Calculations on YPdSb (P6<sub>3</sub>mc, hexagonal) with r²SCAN yield an ε<sub>2</sub>^inter(3 eV) of 15 and an ε<sub>2</sub>^inter(5 eV) of 10. Calculations on HfZr<sub>2</sub>NbN<sub>4</sub> (P2/m, monoclinic) with r²SCAN yield an ε<sub>2</sub>^inter(3 eV) of 2.0 and an ε<sub>2</sub>^inter(5 eV) of 3.5. With r²SCAN, we obtain for CaAu<sub>4</sub>Zn<sub>2</sub>Sn (R-3m, rhombohedral) an ε<sub>2</sub>^inter(3 eV) of 6.9 and an ε<sub>2</sub>^inter(5 eV) of 3.2. Calculations on YMg<sub>2</sub>Al (F-43m, cubic) with r²SCAN yield an ε<sub>2</sub>^inter(3 eV) of 14 and an ε<sub>2</sub>^inter(5 eV) of 4.0. With r²SCAN, we obtain for LaYAgAu (F-43m) an ε<sub>2</sub>^inter(3 eV) of 5.9 and an ε<sub>2</sub>^inter(5 eV) of 8.4. Calculations on Pd<sub>5</sub>AlP (P4/mmm, tetragonal) with r²SCAN yield an ε<sub>2</sub>^inter(0.5 eV) of 12, an ε<sub>2</sub>^inter(0.75 eV) of 25, an ε<sub>2</sub>^inter(1 eV) of 38, an ε<sub>2</sub>^inter(1.25 eV) of 67, an ε<sub>2</sub>^inter(1.5 eV) of 37 and an ε<sub>2</sub>^inter(2 eV) of 30. With r²SCAN, we obtain for Th<sub>2</sub>Cu (I4/mcm, tetragonal) an ε<sub>2</sub>^inter(3 eV) of 9.6 and an ε<sub>2</sub>^inter(5 eV) of 6.1. With r2SCAN+rVV10, we obtain for ZrInSb (P4/nmm) an ε<sub>2</sub>^inter(0.5 eV) of 22, an ε<sub>2</sub>^inter(0.75 eV) of 27, an ε<sub>2</sub>^inter(1 eV) of 30, an ε<sub>2</sub>^inter(1.25 eV) of 26, an ε<sub>2</sub>^inter(1.5 eV) of 34 and an ε<sub>2</sub>^inter(2 eV) of 35. Calculations on Hf<sub>3</sub>Ni<sub>2</sub>Ir (Cmmm, orthorhombic) with r²SCAN yield an ε<sub>2</sub>^inter(0.5 eV) of 81, an ε<sub>2</sub>^inter(0.75 eV) of 33, an ε<sub>2</sub>^inter(1 eV) of 28, an ε<sub>2</sub>^inter(1.25 eV) of 30, an ε<sub>2</sub>^inter(1.5 eV) of 19 and an ε<sub>2</sub>^inter(2 eV) of 14. Calculations on Y<sub>3</sub>ScZn<sub>2</sub> (P4/mmm, tetragonal) with r²SCAN yield an ε<sub>2</sub>^inter(0.5 eV) of 32, an ε<sub>2</sub>^inter(0.75 eV) of 24, an ε<sub>2</sub>^inter(1 eV) of 27, an ε<sub>2</sub>^inter(1.25 eV) of 28, an ε<sub>2</sub>^inter(1.5 eV) of 18 and an ε<sub>2</sub>^inter(2 eV) of 15. With r²SCAN, we obtain for Hf2Al6Ge (C2/m) an ε<sub>2</sub>^inter(3 eV) of 21 and an ε<sub>2</sub>^inter(5 eV) of 8.4. With r2SCAN+rVV10, we obtain for MoBi<sub>2</sub>S (C2/m, monoclinic) an ε<sub>2</sub>^inter(3 eV) of 16 and an ε<sub>2</sub>^inter(5 eV) of 8.8. Calculations on Sc<sub>4</sub>SiAsTe<sub>2</sub> (P2/m, monoclinic) with r²SCAN yield an ε<sub>2</sub>^inter(0.5 eV) of 0.60, an ε<sub>2</sub>^inter(0.75 eV) of 1.8, an ε<sub>2</sub>^inter(1 eV) of 4.5, an ε<sub>2</sub>^inter(1.25 eV) of 9.4, an ε<sub>2</sub>^inter(1.5 eV) of 12 and an ε<sub>2</sub>^inter(2 eV) of 13. With r²SCAN, we obtain for Y<sub>4</sub>PdSeS<sub>2</sub> (P2/m, monoclinic) an ε<sub>2</sub>^inter(0.5 eV) of 39, an ε<sub>2</sub>^inter(0.75 eV) of 32, an ε<sub>2</sub>^inter(1 eV) of 25, an ε<sub>2</sub>^inter(1.25 eV) of 16, an ε<sub>2</sub>^inter(1.5 eV) of 10 and an ε<sub>2</sub>^inter(2 eV) of 9.0. With r²SCAN, we obtain for BaIr<sub>12</sub>B<sub>6</sub> (R-3m, rhombohedral) an ε<sub>2</sub>^inter(3 eV) of 17 and an ε<sub>2</sub>^inter(5 eV) of 8.8. Calculations on CeReB4 (Pbam) with r²SCAN yield an ε<sub>2</sub>^inter(3 eV) of 14 and an ε<sub>2</sub>^inter(5 eV) of 11. With r²SCAN, we obtain for HfPd<sub>2</sub>Si<sub>2</sub> (I4/mmm, tetragonal) an ε<sub>2</sub>^inter(0.5 eV) of 46, an ε<sub>2</sub>^inter(0.75 eV) of 20, an ε<sub>2</sub>^inter(1 eV) of 16, an ε<sub>2</sub>^inter(1.25 eV) of 12, an ε<sub>2</sub>^inter(1.5 eV) of 13 and an ε<sub>2</sub>^inter(2 eV) of 16. Calculations on TaNbMoRh (P4mm, tetragonal) with r²SCAN yield an ε<sub>2</sub>^inter(0.5 eV) of 60, an ε<sub>2</sub>^inter(0.75 eV) of 47, an ε<sub>2</sub>^inter(1 eV) of 41, an ε<sub>2</sub>^inter(1.25 eV) of 39, an ε<sub>2</sub>^inter(1.5 eV) of 38 and an ε<sub>2</sub>^inter(2 eV) of 43. With r2SCAN+rVV10, we obtain for Ba<sub>2</sub>SnBi<sub>4</sub> (I4/mmm, tetragonal) an ε<sub>2</sub>^inter(3 eV) of 6.1 and an ε<sub>2</sub>^inter(5 eV) of 4.6. With r2SCAN+U, we obtain for Sr<sub>2</sub>FeGeO<sub>6</sub> (Fm-3m, cubic) an ε<sub>2</sub>^inter(3 eV) of 3.4 and an ε<sub>2</sub>^inter(5 eV) of 0.67. Calculations on NbPdPt (Cmcm) with r²SCAN yield an ε<sub>2</sub>^inter(0.5 eV) of 53, an ε<sub>2</sub>^inter(0.75 eV) of 35, an ε<sub>2</sub>^inter(1 eV) of 33, an ε<sub>2</sub>^inter(1.25 eV) of 31, an ε<sub>2</sub>^inter(1.5 eV) of 25 and an ε<sub>2</sub>^inter(2 eV) of 21. Calculations on Hf<sub>4</sub>BiSbP<sub>2</sub> (P-6m2, hexagonal) with r²SCAN yield an ε<sub>2</sub>^inter(3 eV) of 15 and an ε<sub>2</sub>^inter(5 eV) of 9.0. With r²SCAN, we obtain for Zr2FeCo3 (R-3m) an ε<sub>2</sub>^inter(3 eV) of 20 and an ε<sub>2</sub>^inter(5 eV) of 8.3. With r²SCAN, we obtain for Ba3SrZn4 (P4/mmm) an ε<sub>2</sub>^inter(3 eV) of 3.2 and an ε<sub>2</sub>^inter(5 eV) of 3.0.